DFT results

Q: What does r2SCAN+rVV10 give for Tl2CdGeS4 (No. 121)?
A: The Ge–S nearest-neighbor distance is 2.24 Å, the Cd–S nearest-neighbor distance is 2.57 Å and the Tl–S nearest-neighbor distance is 3.22 Å.

Q: What does r2SCAN+SOC give for conduction electrons in Ge3As2Te6 (No. 160) (remark: The undoped crystal's own electrons and holes change the coefficient by 10 μV/K or more up to 10²⁰ per cm³ at 300 K, up to 10²⁰ at 600 K and up to 10²¹ at 900 K, and the second set's often at heavier doping and lower temperature too. Those values, of which some even have their sign reversed, hang on the overlap, and on giving electrons and holes the same relaxation time. r2SCAN can close a real gap. HSE06 gives these bands no gap)?
A: The thermopower at 300 K for a doping level of 1e+18 cm⁻³ is 48 μV K⁻¹, the thermopower at 300 K for a doping level of 1e+19 cm⁻³ is 48 μV K⁻¹ and the thermopower at 300 K for a doping level of 1e+20 cm⁻³ is 19 μV K⁻¹.